Calculated properties

| compound | space group | method | result |
|---|---|---|---|
| Si3N4 | #121 | r2SCAN meta-GGA | volume of the unit cell (Z = 2) 141.4 Å³ |
| Ge2Si | I4/mmm | r2SCAN meta-GGA | volume of the unit cell 113.9 Å³; number of formula units Z 2; volume per atom 18.99 Å³ |
| AgCuPd5Mo | #42 | r2SCAN meta-GGA | volume of the unit cell (32 atoms) 473.6 Å³ |
| C5H5Br3GaN | P21/c | BEEF-vdW | volume of the unit cell (60 atoms) 1119 Å³ |
| HfSn3Se8 | R-3m | DFT (PBE) | volume of the unit cell (hexagonal axes, Z = 3) 1003 Å³; volume per atom 27.86 Å³ |
| PbKF3 | #59 | PET-MAD-S 1.6+D3(BJ) (machine-learned potential) | volume of the unit cell (10 atoms) 200.0 Å³ |
| β-Ga2O3 | #12 | DFT-LDA | volume of the unit cell (20 atoms) 204.4 Å³ |
| CsCl-type AlNi | - | DFT (PBEsol) | volume of the unit cell (Z = 1) 23.44 Å³ |
| Co4Si | #87 | r2SCAN meta-GGA | volume of the unit cell (Z = 2) 108.2 Å³; volume per atom 10.82 Å³ |
| GePbCSn | R3m | DFT-LDA | volume of the unit cell (hexagonal axes) 534.3 Å³; number of formula units Z 6 |
| Os2Re6HfScHo2 | #156 | DFT (PBEsol) | volume of the unit cell (12 atoms) 207.0 Å³ |
| AuNdSb2 | #129 | r2SCAN+rVV10 | volume of the unit cell (8 atoms) 200.5 Å³; volume per atom 25.06 Å³ |